formula & symmetry & system & method & result \\
\hline
In1 Pm1 Te2 & No. 166 & - & PBEsol, quasi-harmonic to first order, at constant pressure & C$_{p}$ at 300 K (PBEsol) 101.2 J/(mol K) \\
L21 Ni$_{2}$HfAl & - & - & PBEsol, quasi-harmonic to first order, at constant pressure & C$_{p}$ at 300 K (PBEsol) 97.2 J/(mol K) \\
Mg2RhB6 & Cmmm & - & PBEsol, quasi-harmonic to first order, at constant pressure, with the electrons' part, if any & C$_{p}$ at 300 K (PBEsol) 148.5 J/(mol K) \\
NaCa$_{4}$B$_{3}$O$_{9}$ & No. 5 & - & a learned potential, harmonic, on a structure that the potential relaxed and DFT didn't & first phononic band gap edge ratio from a machine-learned interatomic potential (upper/lower, 1 when there is no gap) 1.3; vibrational zero-point energy calculated with a machine learning force field 88.6 meV atom⁻¹; vibrational contribution to the entropy at T = 298 K (ML potential) 284 J/(mol K) \\
RbNaMg$_{2}$F$_{6}$ & No. 146 & element: Na & r2SCAN, harmonic & upper bound over lower bound of the lowest forbidden phonon frequency range (DFT-r2SCAN, 1 if there is none) 1; zero-point energy E$_{ZP}$ from r2SCAN phonons 47.6 meV atom⁻¹; r²SCAN-calculated S$_{vib}$ at 298 K 257 J/(mol K); Na phonon band center from r2SCAN 110 cm⁻¹; ⟨F⟩_Na (r²SCAN) 22 N/m; one-dimensional root-mean-square displacement of sodium at 0 K from r2SCAN 0.0877 Å \\
Ba3N & P63/mcm & element: Ba & PBEsol, harmonic & ω$_{upper}$/ω$_{lower}$ for the first phonon band gap (PBEsol, 1 if none) 1.06; E$_{ZPE}$ from PBEsol phonons 21.7 meV atom⁻¹; harmonic lattice entropy at 298 K from PBEsol phonons 186.8 J/(mol K); constant-volume heat capacity at 298 K (PBEsol, harmonic approximation) 96.0 J/(mol K); PBEsol barium phonon band center 71 cm⁻¹; PBEsol rms displacement of Ba along one axis at 298 K 0.166 Å \\
BaCd & No. 166 & - & PET-OMAD-S (machine-learned potential) & α$_{V}$/3 (300 K) 20.84 ×10⁻⁶ K⁻¹; mode-averaged Grüneisen parameter at T = 300 K 1.266; heat capacity at constant pressure (300 K) 50.66 J/(mol K); S at 298.15 K 112.84 J/(mol K) \\
Mg$_{4}$PbGe & No. 123 & - & PET-OMAD-S (machine-learned potential) & α$_{V}$/3 (300 K) 20.44 ×10⁻⁶ K⁻¹; mode-averaged Grüneisen parameter at T = 300 K 1.613; heat capacity at constant pressure (300 K) 145.26 J/(mol K); S at 298.15 K 206.22 J/(mol K) \\